Calculated properties

Formula	Space group	Case	Method	Remark	Result
La5Pd2As	I4/mcm	-	r²SCAN	-	As 4s electron count per atom (filled states) 1.6; As 4s-band center vs. E_F (occupied states) -10.78 eV; As 4p electron count per atom (filled states) 3.8; As 4p-band center vs. E_F (occupied states) -2.87 eV
ZnInGaO4	R3m	Cr_Ga	HSE06	-	zero-phonon line for hole capture in charge state 0 1.58 eV; Franck–Condon shift for hole capture at charge 0 1.19 eV; mean phonon energy of the q → q + 1 hole-capture transition with q = 0 71 meV; lower limit of the Huang-Rhys parameter for hole capture at q = 0 16.7; ΔE_b (classical, nonradiative hole capture, q = 0) 0.03 eV
Sr5V3O13	P-6	-	r2SCAN+U	-	mass density 4.05 g/cc; energy above the convex hull of competing phases 6 meV/atom
Y6Ge2SiSe3	C2/m	-	r2SCAN+rVV10	-	average volume per atom 25 Å3/atom
ordered ZnSn0.5Si0.5P2	I-4	Al_Sn, in the growth that favours it most	r2SCAN with HSE06 band edges	-	defect formation energy of the +1 charge state for E_F at the valence band edge 1.25 eV; defect formation energy of the 0 charge state for E_F at the valence band edge 0.87 eV; defect formation energy of the -1 charge state for E_F at the valence band edge 0.91 eV
ordered Y3SiTe0.5Se1.5	C2/m	-	r2SCAN+rVV10	-	average volume per atom 25 Å3/atom
MgZnPdF6	P-31c	-	r²SCAN	-	Curie-Weiss temperature θ_CW -26 K
CaNi4O8	R-3m	-	r2SCAN+U	-	bulk modulus 107 GPa
CrPt5	Pm	+2.4% uniaxial strain along [010]	GGA-PBEsol	-	distance from platinum to the furthest atom in its first coordination sphere 2.875 Å; average Poisson strain -0.632 %
Cu3Te2	P-3m1	-	r²SCAN	-	ρ_0 × λ (∥ c) 23.15 10⁻¹⁶ Ω m²
TbNi(SO4)(OH)3	P212121	-	r2SCAN+U	-	average QTAIM charge of Tb 2.32 e; average QTAIM charge of Ni 1.37 e; average QTAIM charge of H 0.58 e; average QTAIM charge of S 4.10 e; average QTAIM charge of O -1.36 e
Ca5RhPd4	P4/mmm	-	r²SCAN	-	spectral extent of optical hyperbolicity 0.00 eV; mean interband ε″ (800–2500 nm) 37
ScTi2N3	Immm	Ni as a dilute alloying solute	r²SCAN	it replaces Ti	ΔH_sol at saturation 1.37 eV; volume difference relative to the pure host -0.2 Å³ per solute atom; solute magnetic moment 1.5 Bohr magnetons
Rb4H3Cl	Cmmm	-	r2SCAN+rVV10	-	electric field gradient V_zz at Cl 0.36 ×10²¹ V/m²; chlorine electric field gradient (EFG) asymmetry parameter 0.93; Cl NQCC (absolute value) 0.705 MHz; max. NQR freq. (Cl) 0.400 MHz
junction between Sr0.5Pb0.5Sn0.75Ti0.25O3 and PbZrxTi1−xO3 (x = 0.25), pseudomorphic on KNbO3(001)	-	-	a dielectric-dependent hybrid with spin–orbit coupling	this method failed a lab check: barrier for electrons	conduction band lineup (PbZr0.25Ti0.75O3 measured from Sr0.5Pb0.5Sn0.75Ti0.25O3) -1.17 eV
C14H8Cl2N2O2	P21/c	-	r2SCAN+rVV10	-	N NQCC (absolute value) 5.40 MHz; max. NQR freq. (N) 4.53 MHz; electric field gradient V_zz at Cl 29.8 ×10²¹ V/m²; chlorine electric field gradient (EFG) asymmetry parameter 0.32; Cl NQCC (absolute value) 58.8 MHz; max. NQR freq. (Cl) 29.9 MHz
Sb4As2Te3	P-3m1	-	r2SCAN+D4	-	average volume per atom 30 Å3/atom
Hf3MnN	Cmcm	-	r²SCAN	-	calculated band-gap energy 0.0 eV
half-Heusler TaCoSn	-	In_Sn, in the growth that favours it most	r2SCAN with HSE06 band edges	further charges may be stable	defect formation energy with E_F halfway between the VBM and CBM 0.75 eV
SrMgGe2	Pnma	-	HSE06	-	calculated band-gap energy 0.0 eV
ordered Hf0.5Zr0.5Se2	P2/m	-	HSE06	-	calculated band-gap energy 1.1 eV
ZrS4Cl6	P-1	-	r2SCAN+rVV10	-	shortest S–S bond length 2.03 Å; first-neighbor distance r(Zr–Cl) 2.43 Å
EuNiGeH2	P63/mmc	-	r²SCAN	-	average volume per atom 13 Å3/atom
Hf2NbZn	P4/mmm	-	r²SCAN	-	ρλ product along the least favorable axis 16.3 ×10⁻¹⁶ Ω m²
Rh2AuAl	P4/mmm	-	r²SCAN	-	ε_2 at 0.5 eV excluding the intraband (Drude) term 50; ε_2 at 0.75 eV excluding the intraband (Drude) term 33; ε_2 at 1 eV excluding the intraband (Drude) term 24; ε_2 at 1.25 eV excluding the intraband (Drude) term 21; ε_2 at 1.5 eV excluding the intraband (Drude) term 21; ε_2 at 2 eV excluding the intraband (Drude) term 18
ordered Y3CTe1.5S0.5	C2/m	-	r²SCAN	-	mean atoms-in-molecules (AIM) basin volume for Y 15.6 Å3; mean atoms-in-molecules (AIM) basin volume for C 23.1 Å3; mean atoms-in-molecules (AIM) basin volume for Te 37.3 Å3; mean atoms-in-molecules (AIM) basin volume for S 27.5 Å3
PaP2S6	P42/m	-	r2SCAN+rVV10	-	on-site magnetic moment m_Pa 0.92 Bohr magnetons
VPd6Al	P4/mmm	-	r²SCAN	-	Al NQCC (absolute value) 0.293 MHz; max. NQR freq. (Al) 0.088 MHz
CsMnFeCl6	P312	-	GGA-PBEsol	not the ground state	average volume per atom 30 Å3/atom
Ir2NiGe	Fmmm	-	r²SCAN	-	density of electronic states at ε_F 0.66 per eV per atom
C9H10NO9Sm	P-1	-	r2SCAN+rVV10	-	average QTAIM charge of N -1.33 e; average QTAIM charge of H 0.35 e; average QTAIM charge of Sm 2.34 e; average QTAIM charge of C 0.78 e; average QTAIM charge of O -1.27 e
C2N2H5Cl	Cmc21	two-dimensional (2D) nanosheet, 2 layers	HSE06+D3	-	electron band mass 2.96 m_0